N3SrW [P1], valence-band holes / r2SCAN with spin–orbit coupling (remark: The undoped crystal's own electrons and holes change the coefficient by 10 μV/K or more up to 10¹⁸ per cm³ at 900 K, and the second set's often at heavier doping and lower temperature too. Those values hang on the gap, and on giving electrons and holes the same relaxation time. r2SCAN usually makes a gap too narrow. HSE06 gives these bands a gap of 1.92 eV) / peak relaxation-time-normalized power factor at 300 K: 18 ×10¹⁰ W/(m K² s) / peak relaxation-time-normalized power factor at 600 K: 25 ×10¹⁰ W/(m K² s) / peak relaxation-time-normalized power factor at 900 K: 24 ×10¹⁰ W/(m K² s)
AsPrS [Pnma], valence-band holes / r2SCAN with spin–orbit coupling (remark: The undoped crystal's own electrons and holes change the coefficient by 10 μV/K or more up to 10¹⁸ per cm³ at 300 K, up to 10¹⁹ at 600 K and up to 10²⁰ at 900 K, and the second set's often at heavier doping and lower temperature too. Those values, of which some even have their sign reversed, hang on the gap, and on giving electrons and holes the same relaxation time. r2SCAN usually makes a gap too narrow. In the DFT code and without spin-orbit coupling, HSE06 gives these bands a gap of 0.05 eV) / peak relaxation-time-normalized power factor at 300 K: 10 ×10¹⁰ W/(m K² s) / peak relaxation-time-normalized power factor at 600 K: 18 ×10¹⁰ W/(m K² s) / peak relaxation-time-normalized power factor at 900 K: 28 ×10¹⁰ W/(m K² s)
PbSb2O6-type calcium metaantimonate, valence-band holes / HSE06 with spin–orbit coupling (remark: The holes are so heavy that they may hop rather than move in bands, which the calculation assumes) / peak relaxation-time-normalized power factor at 300 K: 18 ×10¹⁰ W/(m K² s) / peak relaxation-time-normalized power factor at 600 K: 27 ×10¹⁰ W/(m K² s) / peak relaxation-time-normalized power factor at 900 K: 29 ×10¹⁰ W/(m K² s)
Cu3SbSe4 [I-42m], holes / r2SCAN with spin–orbit coupling (remark: The undoped crystal's own electrons and holes change the coefficient by 10 μV/K or more up to 10²¹ per cm³ at 300 K, up to 10²¹ at 600 K and up to 10²¹ at 900 K, and the second set's often at heavier doping and lower temperature too. Those values hang on the overlap, and on giving electrons and holes the same relaxation time. r2SCAN can close a real gap. HSE06 gives these bands no gap) / peak relaxation-time-normalized power factor at 300 K: 4.3 ×10¹⁰ W/(m K² s) / peak relaxation-time-normalized power factor at 600 K: 15 ×10¹⁰ W/(m K² s) / peak relaxation-time-normalized power factor at 900 K: 27 ×10¹⁰ W/(m K² s)
Ba2BrInO3 [P4/nmm], n-type carriers / HSE06 with spin–orbit coupling / peak relaxation-time-normalized power factor at 300 K: 2.6 ×10¹⁰ W/(m K² s) / peak relaxation-time-normalized power factor at 600 K: 7.5 ×10¹⁰ W/(m K² s) / peak relaxation-time-normalized power factor at 900 K: 15 ×10¹⁰ W/(m K² s)
ADP (monoammonium phosphate) [I-42d], n-type carriers / r2SCAN with spin–orbit coupling / peak relaxation-time-normalized power factor at 300 K: 3.0 ×10¹⁰ W/(m K² s) / peak relaxation-time-normalized power factor at 600 K: 8.4 ×10¹⁰ W/(m K² s) / peak relaxation-time-normalized power factor at 900 K: 15 ×10¹⁰ W/(m K² s)
CLa2N2O4Si [P-1], n-type carriers / r2SCAN with spin–orbit coupling (remark: The electrons are so heavy that they may hop rather than move in bands, which the calculation assumes) / peak relaxation-time-normalized power factor at 300 K: 4.3 ×10¹⁰ W/(m K² s) / peak relaxation-time-normalized power factor at 600 K: 3.3 ×10¹⁰ W/(m K² s) / peak relaxation-time-normalized power factor at 900 K: 2.6 ×10¹⁰ W/(m K² s)
AgAlCd2S4 [I-42m], valence-band holes / HSE06 with spin–orbit coupling / peak relaxation-time-normalized power factor at 300 K: 31 ×10¹⁰ W/(m K² s) / peak relaxation-time-normalized power factor at 600 K: 45 ×10¹⁰ W/(m K² s) / peak relaxation-time-normalized power factor at 900 K: 51 ×10¹⁰ W/(m K² s)